DFT results

formula & symmetry & method & reflectivity at 450 nm [%] & reflectivity at 550 nm [%] & reflectivity at 633 nm [%] & reflectivity at 650 nm [%] \\
\hline
Ag5 Au6 & C2/m, #12 & r2SCAN & 48 & 72 & 85 & 86 \\
Ag1 Ga1 & P-6m2, #187 & r2SCAN & 76 & 81 & 82 & 82 \\
Ga1 Mn2 Ta1 & Fm-3m, #225 & r2SCAN & 50 & 46 & 50 & 51 \\
Pt1 Th3 & Cmcm, #63 & r2SCAN & 69 & 72 & 73 & 73 \\